Crystal; Space group; Functional; Result
KH2Br3; C2/c, monoclinic; r2SCAN+rVV10; net magnetization 0.0 μB/atom
lead niobium oxide PbNb2O6; P-31m, trigonal; PET-MAD-S 1.6 (machine-learned potential); lowest q = 0 optical phonon frequency ν_opt (minus sign if imaginary) -92.85 1/cm